DFT results

1. tetragonal bismuth oxychloride: r2SCAN volume of the conventional unit cell (6 atoms) 114.9 Å³
2. HfTi3Sn2 in #187: PET-MAD-S 1.6 (machine-learned potential) volume of the conventional unit cell 114.4 Å³, number of formula units Z 1
3. Zn16Ge15BiSb31Te in #1: HSEsol volume of the conventional unit cell (64 atoms) 1809 Å³
4. LaSc5Rh4 in #123: PET-OMat-S (machine-learned potential) volume of the conventional unit cell (10 atoms) 193.9 Å³